DFT results

PBEsol+DMFT gives CrRu3Zn2 (P4/mmm) an electronic heat capacity coefficient γ of 25.314 mJ/(mol K²).
PBEsol+DMFT predicts that Ni2As (P4/nmm) has an electronic heat capacity coefficient γ of 7.944 mJ/(mol K²).
PBEsol+DMFT predicts that Ru8Ge (I4/mmm) has an electronic heat capacity coefficient γ of 23.796 mJ/(mol K²).
PBEsol+DMFT predicts that the (110) surface plane of MgZrCo2 (Fm-3m) (t_film = 4.3 Å) has an electronic heat capacity coefficient γ of 11.472 mJ/(mol K²).
PBEsol+DMFT gives HfTiSe2Te2 (P3m1) ((0001) plane strained biaxially by +2%) an electronic heat capacity coefficient γ of 2.784 mJ/(mol K²).
PBEsol+DMFT gives Mn3Ni (Pm-3m) an electronic heat capacity coefficient γ of 25.152 mJ/(mol K²).
PBEsol+DMFT gives V2Sn (I4/mmm) an electronic heat capacity coefficient γ of 7.035 mJ/(mol K²).
PBEsol+DMFT predicts that Hf3TiC2S2 (P3m1) has an electronic heat capacity coefficient γ of 4.160 mJ/(mol K²).
PBEsol+DMFT predicts that Ca2Rh3Pt (R-3m) (under 7.5 GPa pressure) has an electronic heat capacity coefficient γ of 11.088 mJ/(mol K²).
PBEsol+DMFT gives Ta3Nb3W4Mo4 (Amm2) (Amm2-type order, 67% pairs of dissimilar atoms) an electronic heat capacity coefficient γ of 18.86 mJ/(mol K²).
PBEsol+DMFT gives Hf4NbC5 (I4/m) an electronic heat capacity coefficient γ of 4.88 mJ/(mol K²).
PBEsol+DMFT predicts that Mg4Co2Zn3Cd3 (R-3m) (2 + 2 superlattice) has an electronic heat capacity coefficient γ of 30.00 mJ/(mol K²).
PBEsol+DMFT predicts that Pd4Ni (I4/mmm) has an electronic heat capacity coefficient γ of 43.180 mJ/(mol K²).
PBEsol+DMFT gives VTi2SiC4 (P3m1) an electronic heat capacity coefficient γ of 8.176 mJ/(mol K²).
PBEsol+DMFT predicts that D022 VAl3 has an electronic heat capacity coefficient γ of 3.048 mJ/(mol K²).
PBEsol+DMFT predicts that NiAlCu3 (Cm) has an electronic heat capacity coefficient γ of 5.450 mJ/(mol K²).